First-principles data

HfWAl6 [P4/mmm]
functional: r2SCAN
average Bader charge of Hf: 0.60 e
average Bader charge of W: -3.32 e
average Bader charge of Al: 0.45 e

Zr5As2Te4 [R-3m]
functional: r2SCAN+rVV10
elastic constant C11: 123 GPa
elastic constant C12: 40.3 GPa
elastic constant C13: 35.3 GPa
elastic constant C33: 81.9 GPa
elastic constant C44: 30.1 GPa
elastic constant C14: 8.2 GPa

MoPd4Pt [P2/m]
functional: r2SCAN
bare intraband plasma frequency ħω_p: 5.22 eV
minimum unscreened plasma energy over polarizations: 3.25 eV
localized surface plasmon resonance quality factor −ε1/ε2 at 633 nm: 0.50
total solar absorptance of an opaque surface: 26 %
visible transmittance T_vis at a film thickness of 10 nm: 13 %
hyperbolic spectral bandwidth Δ(ħω): 0.00 eV

Ir3Ge7-type Mo3Sb7
functional: r2SCAN
remark: without LO-TO splitting
top zone-centre optical mode: 236 cm-1